{"compound": "Ca10(AsO4)6Se", "space_group": "P-3", "system": "at 300 K", "method": "DFT-r2SCAN", "frequency at 50% cumulative lattice thermal conductivity for 100 nm grains [1/cm]": 65, "frequency at 90% cumulative lattice thermal conductivity for 100 nm grains [1/cm]": 212}
{"compound": "ThCo3", "space_group": "R-3m", "method": "DFT-r2SCAN", "crystallographic density Dx [g/cm³]": 11.23, "decomposition energy (negative if stable) [meV/atom]": 54, "cohesive energy Ec [eV atom⁻¹]": 5.07}
{"compound": "Bi2CuInSe5", "space_group": "Cmc21", "method": "r2SCAN+rVV10", "n(Bi 6s) per atom summed over filled states": 1.9, "centre of gravity of the occupied Bi 6s states with respect to the top of the valence band [eV]": -11.14, "n(Bi 6p) per atom summed over filled states": 2.3, "n(Cu 3d) per atom summed over filled states": 9.7, "centre of gravity of the occupied Cu 3d states with respect to the top of the valence band [eV]": -2.00, "n(In 5s) per atom summed over filled states": 1.0}
{"compound": "Sc2Ga3AlN6", "space_group": "Cmmm", "system": "(010) surface, 12.8 Å film", "method": "DFT-r2SCAN", "calculated bandgap energy [eV]": 0.79}